DFT results

[DFT-LDA] CsCl-type SrTe in Pm-3m: onset of strong absorption (10 per μm) = 1.598 eV, reflectance at 589 nm = 30.65 %, refractive index at 589 nm = 3.281, extinction coefficient at 589 nm = 0.772, refractive index at 193 nm = 1.410, extinction coefficient at 193 nm = 2.347 [measured: SrTe (Fm-3m): refractive index 2.408 (at 589 nm)]